rhombohedral B2BaO6Si (R-3), T = 600 K by DFT-r2SCAN → median v_g (heat carriers, lowest-κ direction) 2.6 km/s, median lifetime of heat-carrying phonons along the direction of lowest thermal conductivity 6.9 ps